Computed values

Q: What does r2SCAN+U give for Ca3Mn2SbO9 (space group P-1)?
A: The volume of the conventional unit cell is 675.0 Å³, the number of formula units Z is 4 and the volume per atom is 11.25 Å³.

Q: What does hybrid DFT (HSE06) give for Sr2AgAlAs2Se (space group R3m)?
A: The cell volume V (hexagonal axes) is 541.4 Å³ and the number of formula units Z is 3.

Task: estimate the DFT (PBEsol) result for ilmenite-type ZnGeO3 (space group R-3).
Answer: unit cell volume (hexagonal axes) 297.3 Å³, number of formula units Z 6 and volume per atom 9.910 Å³

Task: estimate the PET-OMAD-S (machine-learned potential) result for HfWAg (space group P4/nmm).
Answer: volume of the unit cell (Z = 2) 105.0 Å³

Q: What does DFT (PBEsol) give for Mg4AgAl3 (space group P4/mmm)?
A: The cell volume is 149.2 Å³ and the number of atoms in the cell is 8.

Task: estimate the MACE-MPA-0 (machine-learned potential) result for TaSi2 (space group Cmcm).
Answer: cell volume V 174.4 Å³ and number of formula units Z 4

Task: estimate the hybrid DFT (HSE06) result for NbCu2 (space group Fd-3m).
Answer: cell volume V (Z = 8) 334.6 Å³

Task: estimate the hybrid DFT (HSE06) result for AuAg4In (space group Cmmm).
Answer: unit cell volume 219.6 Å³ and number of formula units Z 2

Q: What does r2SCAN+U give for CuMn2CrO6 (space group C2/m)?
A: The cell volume V (Z = 2) is 246.6 Å³ and the volume per atom is 12.33 Å³.

Q: What does PBE+U give for BaCo2Mn2O8 (space group C2/m)?
A: The cell volume is 274.6 Å³ and the number of formula units Z is 2.

Task: estimate the DFT (PBEsol) result for Nb2W5 (space group C2/m).
Answer: cell volume 225.4 Å³, number of atoms in the cell 14 and volume per atom 16.10 Å³

Task: estimate the PET-OMAD-S (machine-learned potential) result for AgCuZnSiS4 (space group I-4).
Answer: unit cell volume 301.2 Å³ and number of formula units Z 2

Task: estimate the DFT (r2SCAN) result for anatase hafnium oxide (space group I4_1/amd).
Answer: cell volume 168.1 Å³ and number of formula units Z 4

Task: estimate the PET-MAD-S 1.6 (machine-learned potential) result for WIr8 (space group I4/mmm).
Answer: cell volume 260.1 Å³ and number of atoms in the cell 18

Q: What does DFT (PBEsol) give for Ag2B (space group Fm-3m)?
A: The volume of the unit cell (Z = 4) is 169.6 Å³.

Q: What does DFT (r2SCAN) give for HfTcSb (space group I4/mmm)?
A: The cell volume (12 atoms) is 243.6 Å³ and the volume per atom is 20.30 Å³.

Task: estimate the PET-OMAD-S (machine-learned potential) result for Sn3Ge3Si2 (space group R3m).
Answer: conventional cell volume (hexagonal axes) 626.1 Å³ and number of atoms in the cell 24

Task: estimate the r2SCAN+rVV10 result for PrCu2Sn2 (space group I4/mmm).
Answer: volume of the conventional unit cell (10 atoms) 210.2 Å³

Q: What does r2SCAN+rVV10 give for TaOF3 (tantalum oxytrifluoride) (space group R3m)?
A: The conventional cell volume (hexagonal axes) is 730.8 Å³ and the number of formula units Z is 9.

Q: What does DFT (PBE) give for MgZnO2 (space group P3m1)?
A: The unit cell volume is 49.07 Å³, the number of atoms in the cell is 4 and the volume per atom is 12.27 Å³.

Q: What does DFT (r2SCAN) give for Tl2YNpO6 (space group Fm-3m)?
A: The volume of the conventional unit cell is 634.8 Å³ and the number of formula units Z is 4.

Task: estimate the GFN1-xTB (tight binding) result for Ga5P4As (space group R3m).
Answer: unit cell volume (hexagonal axes) 683.2 Å³ and number of atoms in the cell 30

Q: What does rev-vdW-DF2 give for HfTaC (space group R-3m)?
A: The unit cell volume (hexagonal axes, Z = 6) is 267.7 Å³.

Q: What does r2SCAN+rVV10 give for CrB4 (chromium tetraboride) (space group Immm)?
A: The conventional cell volume (10 atoms) is 73.38 Å³.